{"compound": "Cu2ZrP2", "space_group": "P-3m1", "method": "GGA-PBE", "volume of the conventional unit cell (5 atoms) [Å³]": 78.11}
{"compound": "WMo", "space_group": "Cmmm", "method": "GGA-PBE", "volume of the conventional unit cell [Å³]": 64.17, "number of formula units Z": 2}
{"compound": "SrMnO4", "space_group": "#14", "method": "r²SCAN", "volume of the conventional unit cell [Å³]": 341.0, "number of formula units Z": 4}
{"compound": "Sc3TiN4", "space_group": "#65", "method": "r²SCAN", "volume of the conventional unit cell [Å³]": 172.6, "number of atoms in the cell": 16}
{"compound": "BaIrO5", "space_group": "#2", "method": "r²SCAN", "volume of the conventional unit cell (14 atoms) [Å³]": 193.3}
{"compound": "Sr2LaSb2", "space_group": "P-3m1", "method": "r2SCAN+rVV10", "volume of the conventional unit cell [Å³]": 186.8, "number of formula units Z": 1, "volume per atom [Å³]": 37.36}
{"compound": "Cs3Nb2S11", "space_group": "#15", "method": "PET-OMAD-S (machine-learned potential)", "volume of the conventional unit cell [Å³]": 3813, "number of formula units Z": 8, "volume per atom [Å³]": 29.79}
{"compound": "L12 TaRh3", "space_group": "Pm-3m", "method": "PET-OMat-S (machine-learned potential)", "volume of the conventional unit cell [Å³]": 58.99, "number of atoms in the cell": 4, "volume per atom [Å³]": 14.75}
{"compound": "IrNiCu2", "space_group": "#99", "method": "GGA-PBEsol", "volume of the conventional unit cell (Z = 1) [Å³]": 47.58}
{"compound": "Ba4Mg3Ge20", "space_group": "#223", "method": "r²SCAN", "volume of the conventional unit cell (Z = 2) [Å³]": 1320}
{"compound": "Pt5SiP", "space_group": "P4/mmm", "method": "HSE12", "volume of the conventional unit cell (Z = 1) [Å³]": 103.0}
{"compound": "CrRh4Ir", "space_group": "#65", "method": "r²SCAN", "volume of the conventional unit cell [Å³]": 163.7, "number of atoms in the cell": 12}
{"compound": "Pd2Al", "space_group": "#139", "method": "GGA-PBEsol", "volume of the conventional unit cell [Å³]": 84.74, "number of atoms in the cell": 6}
{"compound": "VFe14Si", "space_group": "Cmmm", "method": "r²SCAN", "volume of the conventional unit cell [Å³]": 374.7, "number of formula units Z": 2}
{"compound": "Ga4As3Bi", "space_group": "#215", "method": "GGA-PBEsol", "volume of the conventional unit cell (Z = 1) [Å³]": 198.1}
{"compound": "RuPt", "space_group": "P-6m2", "method": "GGA-PBEsol", "volume of the conventional unit cell [Å³]": 28.35, "number of atoms in the cell": 2}
{"compound": "Ru2Co3Si10", "space_group": "#139", "method": "LDA", "volume of the conventional unit cell [Å³]": 395.9, "number of atoms in the cell": 30}
{"compound": "Fe2Ge3", "space_group": "#116", "method": "optB88-vdW", "volume of the conventional unit cell [Å³]": 276.6, "number of formula units Z": 4}
{"compound": "Cd2SnSe2Te", "space_group": "Imm2", "method": "GGA-PBEsol", "volume of the conventional unit cell (12 atoms) [Å³]": 301.5}
{"compound": "cubic perovskite SnTiO3", "method": "GGA-PBEsol", "volume of the conventional unit cell (Z = 1) [Å³]": 59.49}
{"compound": "Pb2SnTiO6", "space_group": "#99", "method": "GGA-PBEsol", "volume of the conventional unit cell (Z = 1) [Å³]": 130.3, "volume per atom [Å³]": 13.03}
{"compound": "KNa7B4O10", "space_group": "#1", "method": "GGA-PBE", "volume of the conventional unit cell [Å³]": 270.9, "number of formula units Z": 1, "volume per atom [Å³]": 12.31}
{"compound": "FePtPdMn", "space_group": "I-4m2", "method": "SevenNet-l3i5 (machine-learned potential)", "remark": "not the ground state", "volume of the conventional unit cell (8 atoms) [Å³]": 115.4, "volume per atom [Å³]": 14.43}
{"compound": "Ca2Pd3AgGa4", "space_group": "#115", "method": "MACE-MPA-0 (machine-learned potential)", "volume of the conventional unit cell (10 atoms) [Å³]": 197.9, "volume per atom [Å³]": 19.79}
{"compound": "Ti6PtAl", "space_group": "Pm-3", "method": "HSE12s", "volume of the conventional unit cell [Å³]": 129.4, "number of formula units Z": 1, "volume per atom [Å³]": 16.18}
{"compound": "TiNb4S4", "space_group": "#166", "method": "r²SCAN", "volume of the conventional unit cell (hexagonal axes) [Å³]": 427.1, "number of atoms in the cell": 27}
{"compound": "Li3Hf2V3O10", "space_group": "#2", "method": "r2SCAN+U", "volume of the conventional unit cell (18 atoms) [Å³]": 202.7, "volume per atom [Å³]": 11.26}
{"compound": "Ti2CO", "space_group": "#160", "method": "revTPSS", "volume of the conventional unit cell (hexagonal axes) [Å³]": 120.5, "number of atoms in the cell": 12}
{"compound": "SrCa2Zn2", "space_group": "#65", "method": "r²SCAN", "volume of the conventional unit cell (10 atoms) [Å³]": 317.6, "volume per atom [Å³]": 31.76}
{"compound": "Cd3Se2Te", "space_group": "#44", "method": "r²SCAN", "volume of the conventional unit cell [Å³]": 370.3, "number of atoms in the cell": 12, "volume per atom [Å³]": 30.86}
{"compound": "GdBi2O4Cl", "space_group": "#123", "method": "HSE", "volume of the conventional unit cell [Å³]": 136.1, "number of atoms in the cell": 8}
{"compound": "PtTe", "space_group": "P42/mmc", "method": "SevenNet-0 (machine-learned potential)", "volume of the conventional unit cell [Å³]": 106.4, "number of formula units Z": 2, "volume per atom [Å³]": 26.60}